Simulation summary

According to HSE12s, Ga4Cu3PdY2 in P-4m2 has a unit cell volume (Z = 1) of 175.0 Å³.
According to GFN1-xTB (tight binding), Sn2SiGe3 in Cm has a conventional cell volume (Z = 4) of 632.7 Å³.
At the r2SCAN level, Fe2Ti5GeC5 in P4/mmm shows a cell volume (Z = 1) of 140.4 Å³ and a volume per atom of 10.80 Å³.
According to r2SCAN, SnAu5K4 in C2/m has a unit-cell volume of 564.0 Å³ and a number of formula units Z of 2.
According to PBEsol, PdRuSi2 in P4mm has a volume of the unit cell of 53.82 Å³ and a number of atoms in the cell of 4.
According to MACE-MPA-0 (machine-learned potential), Al2GaSb3 in I-4m2 has a volume of the unit cell (12 atoms) of 358.3 Å³.
At the r2SCAN level, Au5AlP in P4/mmm shows a cell volume of 123.1 Å³ and a number of atoms in the cell of 7.
At the LDA level, SnTiO4 in I-4m2 shows a cell volume (12 atoms) of 147.4 Å³.
At the r2SCAN level, Co5Ru in Cmmm shows a unit-cell volume (Z = 2) of 138.4 Å³.
At the r2SCAN level, Mg2Ni3Si in R-3m shows a cell volume (hexagonal axes, 18 atoms) of 232.7 Å³.
According to PET-OMat-S (machine-learned potential), Zn3MnBa4Ge4 in I-42m has a cell volume of 649.7 Å³ and a number of formula units Z of 2.
At the r2SCAN+rVV10 level, CdCl2-type manganese(II) chloride shows a volume of the unit cell (hexagonal axes, 9 atoms) of 202.4 Å³ and a volume per atom of 22.49 Å³.